DFT results

We ran r²SCAN+U on triclinic Li₂PbPuBr₈ in P-1, no. 2 and found that its formation energy is -1.48 eV/atom.
We ran DFT (r2SCAN) on cubic MgHfCoNi in F-43m, no. 216 and found that its colour CIELAB (L*) is 77, its colour CIELAB (a*) is -1, its colour CIELAB (b*) is 10 and its colour CIELAB (C*) is 10.
When kyawthuite (bismuth antimonate) is calculated with r²SCAN+rVV10, the formation energy is -1.58 eV/atom.
When Ir2PdAl3 in P4/mmm is calculated with DFT (r2SCAN), the shear modulus is 107 GPa, the Young's modulus is 276 GPa, the Poisson ratio is 0.29, the density is 11.5 g/cm³, the hydrostatic bulk modulus is 214 GPa and the universal anisotropy index is 0.53.
We ran DFT (r2SCAN) on tetragonal Re₅Ge₃ in I4/mcm, no. 140 and found that its formation energy is 0.38 eV/atom.
We ran r²SCAN+rVV10 on orthorhombic KCdAuSe₂ in Cmme, no. 67 and found that its formation energy is -0.76 eV/atom.
We ran DFT (PBEsol) on tetragonal BaLiSeF in P4/nmm, no. 129 and found that its elastic constant C13 is 33.32 GPa, its elastic constant C33 is 54.03 GPa, its elastic constant C44 is 33.28 GPa, its Poisson's ratio (Hill average) is 0.253, its longitudinal speed of sound in a polycrystal is 4.070 km/s and its transverse speed of sound in a polycrystal is 2.340 km/s.
When MnPS3 in C2/m is calculated with r²SCAN+rVV10, the formation energy is -0.67 eV/atom.